DFT results

Sn2Ge5C (Pm) was studied in PET-OMat-S (machine-learned potential), where its cell volume (8 atoms) equals 187.2 Å³.

TeO2 (P42/mbc) was studied in HSE06+D3(BJ), where its volume of the unit cell equals 376.6 Å³ and its number of formula units Z equals 8.

Within DFT (r2SCAN), Li2BeGeS4 (I-4) is found to have a unit cell volume (Z = 2) of 293.9 Å³.

Within EAM (force field), W2AgNi (Pmmm) is found to have a cell volume V of 63.50 Å³, a number of formula units Z of 1 and a volume per atom of 15.87 Å³.

ordered BBr1.5I1.5 (Pm) was studied in vdW-DF3-opt1, where its volume of the conventional unit cell equals 266.0 Å³ and its number of atoms in the cell equals 8.

Within DFT (PBE), B1 YN is found to have a volume of the conventional unit cell of 118.9 Å³ and a number of formula units Z of 4.

Within r2SCAN+U+rVV10, Mn(OH)Br (C2/m) is found to have a volume of the conventional unit cell of 247.8 Å³, a number of atoms in the cell of 16 and a volume per atom of 15.49 Å³.

Fe5Co3P4 (Pm) was studied in DFT (r2SCAN), where its conventional cell volume equals 130.4 Å³ and its number of formula units Z equals 1.

Within SCAN, CaAgAs (P-6m2) is found to have a conventional cell volume of 68.06 Å³ and a number of formula units Z of 1.

Within hybrid DFT (HSE06), RhNbO4 (P2/c) is found to have a unit cell volume of 130.6 Å³ and a number of formula units Z of 2.

AgMnF6 (I4/mmm) was studied in r2SCAN+U, where its volume of the unit cell equals 254.1 Å³ and its number of formula units Z equals 2.

Within hybrid DFT (HSE06), AlB3As4 (R3m) is found to have a cell volume V (hexagonal axes) of 377.2 Å³, a number of atoms in the cell of 24 and a volume per atom of 15.72 Å³.

wurtzite AlP was studied in r2SCAN+D3(BJ), where its unit cell volume equals 81.23 Å³ and its number of atoms in the cell equals 4.

Within DFT (r2SCAN), Hf2Co5GaB2 (P4/mbm) is found to have a unit cell volume of 225.0 Å³ and a number of atoms in the cell of 20.

SiC7 (P-43m) was studied in DFT (PBEsol), where its cell volume equals 54.40 Å³ and its number of formula units Z equals 1.

Within PET-OMat-S (machine-learned potential), FeTi2Ga2 (P4/mbm) is found to have a unit cell volume of 150.4 Å³ and a number of atoms in the cell of 10.

ScAgSe2 (P3m1) was studied in DFT (PBEsol), where its cell volume V equals 91.74 Å³ and its number of formula units Z equals 1.

Within r2SCAN+rVV10, CuIn5S8 (F-43m) is found to have a unit-cell volume of 1220 Å³, a number of atoms in the cell of 56 and a volume per atom of 21.78 Å³.

AgBi2Te4 (C2/m) was studied in r2SCAN+rVV10, where its volume of the conventional unit cell equals 2653 Å³, its number of atoms in the cell equals 84 and its volume per atom equals 31.58 Å³.

Hf3Co2Cu2Bi4 (P-4m2) was studied in DFT (r2SCAN), where its conventional cell volume (11 atoms) equals 234.5 Å³ and its volume per atom equals 21.32 Å³.

InGa2P3 (C222) was studied in PET-MAD-S 1.6+D3(BJ) (machine-learned potential), where its cell volume (24 atoms) equals 519.4 Å³.

Within GFN1-xTB (tight binding), Si3GeSn2 (Imm2) is found to have a unit-cell volume (12 atoms) of 306.1 Å³ and a volume per atom of 25.51 Å³.

Within DFT (PBEsol), In4GaSc3N8 (P3m1) is found to have a unit cell volume (16 atoms) of 231.6 Å³ and a volume per atom of 14.47 Å³.

GaAlP2 (Pmn21) was studied in PBEsol+D3, where its volume of the conventional unit cell (8 atoms) equals 162.3 Å³.